* Bi2Sn3Te6 in R-3m: r2SCAN and r2SCAN+rVV10 highest infrared-active longitudinal optical mode frequency 141 cm⁻¹
* tetragonal Zr3Pd4Bi2Sb2 in I-42m, tetragonal: r2SCAN meta-GGA highest infrared-active longitudinal optical mode frequency 213 cm⁻¹
* γ-tungstic oxide: r2SCAN meta-GGA highest infrared-active longitudinal optical mode frequency 1047 cm⁻¹
* TlIn5S6 in P21/m: r2SCAN and r2SCAN+rVV10 highest infrared-active longitudinal optical mode frequency 331 cm⁻¹
* cubic VIrGe in F-43m, cubic: r2SCAN meta-GGA highest infrared-active longitudinal optical mode frequency 290 cm⁻¹
* Ho2ZrS5 in Pnma: r2SCAN meta-GGA highest infrared-active longitudinal optical mode frequency 367 cm⁻¹
* rhombohedral Zn3In2O6 in R3m, rhombohedral: r2SCAN meta-GGA highest infrared-active longitudinal optical mode frequency 742 cm⁻¹
* monoclinic BiMnO(PO4) in P2_1/c, monoclinic: r2SCAN+U and HSE06 highest infrared-active longitudinal optical mode frequency 1112 cm⁻¹
* cubic hafnium(IV) nitride in Fd-3m, cubic: r2SCAN meta-GGA highest infrared-active longitudinal optical mode frequency 720 cm⁻¹
* trigonal ErAgP2Se6 in P-31c, trigonal: r2SCAN and r2SCAN+rVV10 highest infrared-active longitudinal optical mode frequency 454 cm⁻¹
* zincochromite (zinc chromite): r2SCAN+U and HSE06 highest infrared-active longitudinal optical mode frequency 716 cm⁻¹
* triclinic C16H12Cl2CoN8 in P-1, triclinic: r2SCAN+rVV10 and HSE06 highest infrared-active longitudinal optical mode frequency 3198 cm⁻¹
* monoclinic Tl3Cu3Ta2S8 in C2, monoclinic: r2SCAN and r2SCAN+rVV10 highest infrared-active longitudinal optical mode frequency 440 cm⁻¹
* triclinic GaPOSe3 in P1, triclinic: r2SCAN meta-GGA highest infrared-active longitudinal optical mode frequency 1014 cm⁻¹
* tetragonal PtTiO4 in I4_1md, tetragonal: r2SCAN meta-GGA highest infrared-active longitudinal optical mode frequency 779 cm⁻¹
* trigonal DyCrTeO6 in P-31c, trigonal: r2SCAN+U and HSE06 highest infrared-active longitudinal optical mode frequency 748 cm⁻¹